First-principles data

Calculations on a neutral copper monovacancy (site 2 of 2) in orthorhombic La4Cu3S4O4 (No. 42) (30-atom cell) with SOGGA yield a density of states within about 0.4 eV of the Fermi level of 0.482 states/eV per atom.